{"compound": "Mg7Si2O8(OH)6", "space_group": "P63", "system": "300 K", "method": "r2SCAN", "intragranular κ_lat along the a axis (grain size 100 nm) [W/(m K)]": 3.5, "grain-interior phonon thermal conductivity parallel to b at 100 nm grain size [W/(m K)]": 3.5, "c-axis lattice thermal conductivity of a single 100 nm grain [W/(m K)]": 4.0}
{"compound": "Ba2CePtO6", "space_group": "Fm-3m", "method": "r2SCAN", "second-order elastic constant C11 [GPa]": 282, "second-order elastic constant C12 [GPa]": 89.0, "second-order elastic constant C44 [GPa]": 52.8}
{"compound": "Al2IrO5", "space_group": "C2/m", "method": "r2SCAN", "largest atomic magnetic moment [μ_B]": 0.41, "J_s [T]": 0.00, "lowest energy among non-FM spin configurations, referenced to FM [meV per magnetic atom]": -38}
{"compound": "Hf2TiZn", "space_group": "P4/mmm", "method": "r2SCAN", "Ti-projected spin moment magnitude from a calculation with spin-orbit coupling [μ_B]": 1.12}
{"compound": "MgCdSn2As4", "space_group": "I-4", "system": "interstitial H", "method": "r2SCAN+rVV10 with HSE06 band edges", "ε(0/1+) − E_v [eV]": 0.83, "E_c − ε(0/1+) [eV]": 0.01}
{"compound": "K2SiAs2", "space_group": "Ibam", "method": "r2SCAN+rVV10", "As a-axis RMS displacement at 298 K [Å]": 0.137, "rms vibrational amplitude of As in the b direction at 298 K [Å]": 0.129, "root mean square atomic displacement (As, ∥ c, 298 K) [Å]": 0.112}
{"compound": "Au2SnF8", "space_group": "P-1", "system": "hole carriers", "method": "HSE06 + spin-orbit coupling", "remark": "The holes are so heavy that they may hop rather than move in bands, which the calculation assumes", "(S²σ/τ)_max at room temperature [×10¹⁰ W/(m K² s)]": 13, "(S²σ/τ)_max at T = 600 K [×10¹⁰ W/(m K² s)]": 11, "(S²σ/τ)_max at T = 900 K [×10¹⁰ W/(m K² s)]": 8.7}
{"compound": "Ga4AlAs3Sb2", "space_group": "Imm2", "system": "-0.75% biaxial strain in the (100) plane", "method": "PBEsol", "mean atomic volume [Å^3/atom]": 25}
{"compound": "C16H15", "space_group": "P-1", "method": "r2SCAN+rVV10 shifted to the HSE06 gap", "calculated excess of the optical onset over the energy gap [eV]": 0.00, "direct-transition absorption onset at α = 10 × 10⁴ cm⁻¹ [eV]": 1.49, "α_dir(589 nm) [per μm]": 0.00, "limiting efficiency of a 0.5-micrometre-thick solar cell based on the direct absorption spectrum [%]": 23.2}
{"compound": "hexagonal MnSb", "method": "r2SCAN", "root-mean-square displacement of Mn along one axis at 298 K [Å]": 0.095, "root-mean-square displacement of Sb along one axis at 298 K [Å]": 0.093}
{"compound": "InP5", "space_group": "Pmc21", "system": "n-type carriers", "method": "HSE06 + spin-orbit coupling", "Seebeck coefficient at room temperature and a carrier concentration of 1e+18 cm⁻³ [uV/K]": -456, "Seebeck coefficient at room temperature and a carrier concentration of 1e+19 cm⁻³ [uV/K]": -264, "Seebeck coefficient at room temperature and a carrier concentration of 1e+20 cm⁻³ [uV/K]": -104, "Seebeck coefficient at room temperature and a carrier concentration of 1e+21 cm⁻³ [uV/K]": -59}
{"compound": "Er3CuSnS7", "space_group": "P63", "system": "Er monovacancy (V_Er), at the defect's most favorable μ limit", "method": "r2SCAN with HSE06 band edges", "remark": "further charges may be stable", "energy of formation for net charge +1 with the electron chemical potential at the VBM [eV]": 2.42, "energy of formation for net charge -2 with the electron chemical potential at the VBM [eV]": 4.33, "energy of formation for net charge -3 with the electron chemical potential at the VBM [eV]": 5.66}